crystal; symmetry; system; method; result
RbMgScTe3; P21/m; -; r²SCAN+rVV10; "elastic tensor component C11 25.7 GPa; elastic tensor component C12 14.4 GPa; elastic tensor component C13 12.0 GPa; elastic tensor component C22 56.2 GPa; elastic tensor component C23 11.2 GPa; elastic tensor component C33 43.5 GPa"
calcium magnesium oxide; R-3m; -; r²SCAN; formation enthalpy -3.0 eV per atom
Mn2RhSi; I-4m2; -; r²SCAN; "EFG Vzz (Rh) 3.62 ×10²¹ V/m²; EFG asymmetry (Rh) 0.40; EFG Vzz (Si) 1.24 ×10²¹ V/m²; EFG asymmetry (Si) 0.72"
CuMgPdO4; Imma; -; r²SCAN; magnetic moment per atom 0.0 μ_B/atom
Y3Mg3CuAg2; P-62m; -; r²SCAN; "spectral width of the hyperbolic regime 0.00 eV; mean imaginary part of the interband dielectric function from 800 to 2500 nm 37"
delafossite LaCuO2; R-3m; -; optPBE-vdW; wavenumber of the lowest-lying optical phonon at the Brillouin zone centre (negative if imaginary) 108.0 cm-1
In6P3AsSb2; P3m1; -; HISS; "calculated smallest direct gap 0.354 eV; reciprocal of the direction-averaged inverse hole effective mass 0.140 mₑ"
ordered Hf0.5Zr0.5O2; Pc; aluminum–scandium complex (AlHf–ScHf), ordered alloy; HSE06; spin magnetic moment in the -2 charge state 0 μB